| Formula | Space group | Case | Theory | Remark | Result |
|---|---|---|---|---|---|
| Sc5Zr3N8 | R-3m | - | r²SCAN | - | computed band gap 0.00 eV |
| hexagonal scandium zirconium palladium telluride Sc3Zr3PdTe2 | No. 189 | - | r²SCAN | - | interband ε2 (3 eV) 12; interband ε2 (5 eV) 9.8 |
| Pt2ZnGa2 | P4/mbm | (100) surface, 6.9 Å film | GGA-PBEsol | - | work function 4.76 eV |
| hexagonal hafnium osmium phosphide HfOsP | No. 189 | - | r²SCAN | - | permittivity at 633 nm (ε1) 11; permittivity at 633 nm (ε2) 16 |
| rhombohedral barium copper iron oxide Ba2Cu2FeO6 | No. 166 | - | HSE | - | sizes of the largest moments within atomic spheres (Fe) 3.93 μB; sizes of the largest moments within atomic spheres (Cu) 0.62 μB; sizes of the largest moments within atomic spheres (O) 0.16 μB |
| orthorhombic intermetallic ScW5Mo6 | No. 71 | - | r²SCAN | - | unscreened plasma energy of free electrons 6.19 eV; least unscreened plasma energy over polarisations 6.08 eV; lowest plasmon 15.26 eV; plasmonic quality −ε1/ε2 at 633 nm 0.09; sunlight absorbed by an opaque piece 36 %; daylight through a 10 nm film 18 % |
| orthorhombic WO2Cl2 | No. 26 | F replacing O, site 2a at 0 0.49 0.48 | r2SCAN+rVV10 with HSE06 band edges | further charges may be stable; Its formation energy is below zero at every Fermi level, so either the crystal takes up this defect in bulk, or a competing phase that would limit it isn't listed | zero phonon line (hole capture at charge 0) 2.25 eV; relaxation energy (hole capture at charge 0) 0.44 eV; mean phonon energy (hole capture at charge 0) 79 meV; lower bound on the Huang Rhys factor (hole capture at charge 0) 5.5; classical barrier to nonradiative capture (hole capture at charge 0) 1.89 eV; emission peak if radiative (hole capture at charge 0) 1.81 eV |
| AgGa3(BO3)4 | R32 | - | r²SCAN | - | formation energy -2.02 eV per atom |